Ga2TeS2 in I41md / HISS / HISS-predicted energy gap 3.38 eV / calculated E_g^dir − E_g (HISS) 0.14 eV